Simulation summary

| Compound | Symmetry | System | Method | Remark | Result |
|---|---|---|---|---|---|
| IrRhBa6 | C2/m | - | r²SCAN+rVV10 | - | cohesion energy 3.51 eV per atom; ρ_calc 4.96 g/cm3; energy of formation including the spin-orbit interaction -0.149 eV per atom |
| CdPt5 | C2/m | on the lattice of Pt5Zn | PBEsol | - | softest optical mode frequency at q = 0 (negative if unstable) 93.67 cm⁻¹ |
| In3Cu2RhLa3 | P-62m | - | r²SCAN | - | ε2 at 0.5 eV excluding the intraband (Drude) term 66; ε2 at 0.75 eV excluding the intraband (Drude) term 49; ε2 at 1 eV excluding the intraband (Drude) term 31; ε2 at 1.25 eV excluding the intraband (Drude) term 17; ε2 at 1.5 eV excluding the intraband (Drude) term 20; ε2 at 2 eV excluding the intraband (Drude) term 21 |
| O2Zn2F6 | P2/c | - | r²SCAN+rVV10 | - | mean Bader charge on zinc atoms 1.63 e; mean Bader charge on oxygen atoms 0.27 e; mean Bader charge on fluorine atoms -0.63 e |
| Al3AgSr3 | C2/m | - | r²SCAN | - | cell volume per atom 30 Å³ per atom |
| Ni4CaO6 | Cmcm | - | r²SCAN | - | ρ_calc 5.76 g/cm3; energy relative to the most stable decomposition products 44 meV atom⁻¹; cohesion energy 4.92 eV per atom; D(EF) 0.27 per eV per atom |
| anti-bixbyite Mg3P2 | - | carbon replacing phosphorus, site 8a at 0 0 0, in the growth that favours it most | r²SCAN with HSE06 band edges | further charges may be stable | formation energy at the VBM for charge state 0 2.20 eV; formation energy at the VBM for charge state -1 2.74 eV |
| CeB6 | Pm-3m | - | vdW-DF2 | in its own antiferromagnetic order | net magnetic moment μ 0.0 μ_B/atom |
| Os2Re | Cmcm | - | r²SCAN | - | ρ_calc 22.07 g/cm3; energy relative to the most stable decomposition products 10 meV atom⁻¹; cohesion energy 8.01 eV per atom; D(EF) 0.65 per eV per atom |
| IrSr4O6 | R-3c | 1s core orbital of oxygen | HSE06 | - | EB referred to the valence-band maximum (VBM) 527.57 eV |
| PbTi3O | Cmcm | on the lattice of Zr3PbO | PBEsol | - | electronic density of states near the Fermi level (within about 0.2 eV) 1.123 states/eV per atom |
| wurtz-kesterite ZnAg2SiS4 | - | - | r²SCAN | - | ω_max 534 cm⁻¹; zone-center wavenumber νLO of the highest longitudinal mode 534 cm⁻¹; mean phonon frequency 216 cm⁻¹; Debye temperature from the mean lattice vibrational frequency 414 K; widest gap in the phonon density of states 85 cm⁻¹; zero-point vibrational energy 40.1 meV atom⁻¹ |
| PtNaO6I | P312 | - | r²SCAN | - | static dielectric constant ε0 7 |
| GaNiY2 | P21/m | - | r²SCAN | - | width of the energy range where the principal components of Re ε differ in sign 0.00 eV; average interband contribution to Im(ε) in the 800–2500 nm range 40 |
| Ni2SiO5 | P21/c | - | r²SCAN+U | - | ρ_calc 4.73 g/cm3; energy relative to the most stable decomposition products 148 meV atom⁻¹; D(EF) 0.05 per eV per atom |
| AlGaSrS4 | P4/nbm | - | r²SCAN | - | frequency of the strongest IR mode 326 cm⁻¹; intensity of the strongest IR band 729 km/mol; total IR intensity 2446 km/mol; highest LO frequency of the IR-active modes 511 cm⁻¹ |